Calculated properties

* La6FeSn2 [P-62m]: r²SCAN unit cell volume 286.1 Å³, number of atoms in the cell 9, volume per atom 31.79 Å³
* EuPt4B [P6/mmm]: GGA-PBE unit cell volume 201.6 Å³, number of atoms in the cell 12
* BaSr2I6 [C2/c]: r2SCAN+rVV10 unit cell volume (Z = 4) 1628 Å³, volume per atom 45.23 Å³
* Ti4C2SnPb [P2/m]: GGA-PBEsol unit cell volume (8 atoms) 120.3 Å³
* NbCoCu4 [F-43m]: BLYP unit cell volume (24 atoms) 321.4 Å³, volume per atom 13.39 Å³
* 2H-YCuO2 [P63/mmc]: r²SCAN unit cell volume (8 atoms) 122.5 Å³, volume per atom 15.31 Å³
* Pb2SnSe3 [P-3m1]: GGA-PBE unit cell volume 175.9 Å³, number of formula units Z 1
* Sr6Bi2SbI3 [C2/m]: r2SCAN+rVV10 unit cell volume (24 atoms) 958.6 Å³
* BaCaNb2O6 [Amm2]: r²SCAN unit cell volume 266.1 Å³, number of atoms in the cell 20
* beta-Si3N4 [P63/m]: non-SCC DFTB (tight binding) unit cell volume (Z = 2) 146.5 Å³, volume per atom 10.47 Å³
* In3GaSe6 [R3]: PBE+D3(BJ) unit cell volume (hexagonal axes) 739.7 Å³, number of formula units Z 3
* CaTaO2N [I4/mcm]: r²SCAN unit cell volume (Z = 4) 242.8 Å³
* SrCaNI [P6_3mc]: GGA-PBEsol unit cell volume (Z = 2) 191.7 Å³, volume per atom 23.96 Å³
* CsHf2N3 [P-3m1]: PET-OMAD-S (machine-learned potential) unit cell volume 88.86 Å³, number of atoms in the cell 6
* Au4Ag [C2/m]: EAM (force field) unit cell volume 168.7 Å³, number of formula units Z 2, volume per atom 16.87 Å³
* CdInPS [R3m]: r2SCAN+rVV10 unit cell volume (hexagonal axes, 12 atoms) 303.5 Å³
* Hg3SSe2 [I-4m2]: GGA-PBEsol unit cell volume 333.8 Å³, number of atoms in the cell 12
* Tl2CuCdScTe4 [Cm]: r²SCAN unit cell volume (18 atoms) 552.1 Å³
* Cr5B6 [Cmmm]: r²SCAN unit cell volume (22 atoms) 178.6 Å³, volume per atom 8.120 Å³
* ZnPb3O4 [P4mm]: PET-OMAD-S+D3(BJ) (machine-learned potential) unit cell volume (Z = 1) 134.7 Å³
* Sr9Mn2Bi6O2 [P4mm]: r²SCAN unit cell volume (19 atoms) 611.6 Å³, volume per atom 32.19 Å³
* TaNb2N3 [Cm]: r²SCAN unit cell volume (Z = 2) 130.2 Å³
* TiSiO4 [Pmc21]: SevenNet-l3i5 (machine-learned potential) unit cell volume (Z = 2) 235.7 Å³
* Na3C26(BH4)2 [P1]: r2SCAN+rVV10 unit cell volume 741.0 Å³, number of formula units Z 2, volume per atom 9.500 Å³